Calculated properties

1. K2GaNpCl6 [R3]: r²SCAN+U occupation n_5f per Np atom 4.2, mean energy of the filled neptunium 5f states measured from the valence band edge -0.36 eV, occupation n_3p per Cl atom 5.5, mean energy of the filled chlorine 3p states measured from the valence band edge -3.19 eV
2. La3Cd2Sb3O14 [R-3m]: r2SCAN meta-GGA occupation n_5d per La atom 1.1, mean energy of the filled lanthanum 5d states measured from the valence band edge -2.39 eV, occupation n_4f per La atom 0.2, mean energy of the filled lanthanum 4f states measured from the valence band edge -1.34 eV, occupation n_4d per Cd atom 9.9, mean energy of the filled cadmium 4d states measured from the valence band edge -6.13 eV
3. RbTlSiSeS2 [C2/m]: r²SCAN+rVV10 occupation n_4p per Rb atom 6.0, mean energy of the filled rubidium 4p states measured from the valence band edge -10.50 eV, occupation n_6s per Tl atom 1.9, mean energy of the filled thallium 6s states measured from the valence band edge -3.98 eV, occupation n_6p per Tl atom 1.0, occupation n_3p per Si atom 2.2
4. Sr6BiSb2As [P21/c]: r²SCAN+rVV10 occupation n_5p per Sb atom 4.9, mean energy of the filled antimony 5p states measured from the valence band edge -0.94 eV, occupation n_4s per As atom 1.8, mean energy of the filled arsenic 4s states measured from the valence band edge -9.27 eV, occupation n_4p per As atom 5.0, mean energy of the filled arsenic 4p states measured from the valence band edge -1.21 eV
5. Co4Pd3 [I4/mmm]: r2SCAN meta-GGA occupation n_3d per Co atom 7.7, E_F-referenced center of mass of the occupied Co 3d partial DOS -2.80 eV, occupation n_4d per Pd atom 9.3, E_F-referenced center of mass of the occupied Pd 4d partial DOS -3.21 eV
6. La5YCo3 [C2/m]: r2SCAN meta-GGA occupation n_3d per Co atom 8.0, E_F-referenced center of mass of the occupied Co 3d partial DOS -1.66 eV
7. Y2Au2Sn [P42/mnm]: r2SCAN meta-GGA occupation n_4d per Y atom 2.1, E_F-referenced center of mass of the occupied Y 4d partial DOS -2.76 eV, occupation n_5d per Au atom 9.6, E_F-referenced center of mass of the occupied Au 5d partial DOS -5.28 eV, occupation n_5s per Sn atom 1.5, E_F-referenced center of mass of the occupied Sn 5s partial DOS -7.48 eV
8. TaPt6Cu [P4/mmm]: r2SCAN meta-GGA occupation n_5d per Ta atom 3.8, E_F-referenced center of mass of the occupied Ta 5d partial DOS -4.06 eV, occupation n_5d per Pt atom 8.9, E_F-referenced center of mass of the occupied Pt 5d partial DOS -3.67 eV, occupation n_3d per Cu atom 9.8, E_F-referenced center of mass of the occupied Cu 3d partial DOS -1.99 eV
9. FeAlB [Pmma]: r2SCAN meta-GGA occupation n_3d per Fe atom 7.0, E_F-referenced center of mass of the occupied Fe 3d partial DOS -2.28 eV, occupation n_3p per Al atom 2.0, E_F-referenced center of mass of the occupied Al 3p partial DOS -5.50 eV, occupation n_2p per B atom 2.7, E_F-referenced center of mass of the occupied B 2p partial DOS -4.70 eV
10. U2Mn12P7 [P-6]: r2SCAN meta-GGA occupation n_6d per U atom 3.1, occupation n_5f per U atom 3.0, E_F-referenced center of mass of the occupied U 5f partial DOS -0.72 eV, occupation n_3d per Mn atom 5.8, E_F-referenced center of mass of the occupied Mn 3d partial DOS -2.79 eV, occupation n_3p per P atom 3.9
11. IrSbS [Pca21]: r2SCAN meta-GGA occupation n_3p per S atom 4.5, mean energy of the filled sulfur 3p states measured from the valence band edge -4.04 eV
12. Ca5GeBi2 [Pnma]: r²SCAN+rVV10 occupation n_6p per Bi atom 4.9, mean energy of the filled bismuth 6p states measured from the valence band edge -1.69 eV
13. Nb5Mo3 [P4/mmm]: r2SCAN meta-GGA occupation n_4d per Nb atom 4.2, E_F-referenced center of mass of the occupied Nb 4d partial DOS -1.92 eV, occupation n_4d per Mo atom 5.3, E_F-referenced center of mass of the occupied Mo 4d partial DOS -1.94 eV
14. layered perovskite Ca3Ti2O7: r2SCAN meta-GGA occupation n_3d per Ti atom 2.0, mean energy of the filled titanium 3d states measured from the valence band edge -2.95 eV, occupation n_2p per O atom 5.1, mean energy of the filled oxygen 2p states measured from the valence band edge -1.82 eV
15. RuCuZnGa [Pmmm]: r2SCAN meta-GGA occupation n_4d per Ru atom 7.8, E_F-referenced center of mass of the occupied Ru 4d partial DOS -2.53 eV, occupation n_3d per Cu atom 9.7, E_F-referenced center of mass of the occupied Cu 3d partial DOS -3.69 eV, occupation n_3d per Zn atom 10, E_F-referenced center of mass of the occupied Zn 3d partial DOS -7.73 eV
16. Sc2IrAgC [P4/mmm]: r2SCAN meta-GGA occupation n_2p per C atom 3.4, E_F-referenced center of mass of the occupied C 2p partial DOS -4.63 eV
17. SrTh(CN2)3 [R3]: r2SCAN meta-GGA occupation n_6d per Th atom 1.6, mean energy of the filled thorium 6d states measured from the valence band edge -3.93 eV, occupation n_5f per Th atom 0.6, mean energy of the filled thorium 5f states measured from the valence band edge -2.17 eV, occupation n_2p per C atom 1.9, mean energy of the filled carbon 2p states measured from the valence band edge -4.31 eV
18. Zr3Si [I4/mmm]: r2SCAN meta-GGA occupation n_4d per Zr atom 3.1, E_F-referenced center of mass of the occupied Zr 4d partial DOS -1.79 eV, occupation n_3p per Si atom 3.1, E_F-referenced center of mass of the occupied Si 3p partial DOS -3.13 eV
19. C21H30AgF6Sb [R3]: r²SCAN+rVV10 occupation n_5p per Sb atom 0.8, mean energy of the filled antimony 5p states measured from the valence band edge -6.30 eV, occupation n_1s per H atom 0.7, mean energy of the filled hydrogen 1s states measured from the valence band edge -4.65 eV, occupation n_2p per F atom 5.6, mean energy of the filled fluorine 2p states measured from the valence band edge -4.21 eV
20. Y3Rh2Sn [P4/mmm]: r2SCAN meta-GGA occupation n_5p per Sn atom 2.9, E_F-referenced center of mass of the occupied Sn 5p partial DOS -2.66 eV
21. Li2PbZrF8 [I-4]: r2SCAN meta-GGA occupation n_2p per F atom 5.6, mean energy of the filled fluorine 2p states measured from the valence band edge -2.82 eV
22. Au5GeBi2 [Cm]: r2SCAN meta-GGA occupation n_5d per Au atom 9.7, E_F-referenced center of mass of the occupied Au 5d partial DOS -4.65 eV, occupation n_4s per Ge atom 1.7, E_F-referenced center of mass of the occupied Ge 4s partial DOS -8.61 eV, occupation n_4p per Ge atom 2.8, E_F-referenced center of mass of the occupied Ge 4p partial DOS -4.05 eV
23. SmCoGa4 [Cmcm]: r2SCAN meta-GGA occupation n_5d per Sm atom 2.4, E_F-referenced center of mass of the occupied Sm 5d partial DOS -2.69 eV, occupation n_3d per Co atom 8.0, E_F-referenced center of mass of the occupied Co 3d partial DOS -1.55 eV, occupation n_4s per Ga atom 1.1, E_F-referenced center of mass of the occupied Ga 4s partial DOS -6.42 eV
24. Ba2La3Te6 [C2/m]: r²SCAN+rVV10 occupation n_5p per Ba atom 6.0, E_F-referenced center of mass of the occupied Ba 5p partial DOS -14.60 eV, occupation n_5d per La atom 1.9, occupation n_4f per La atom 0.2, E_F-referenced center of mass of the occupied La 4f partial DOS -2.75 eV, occupation n_5s per Te atom 1.7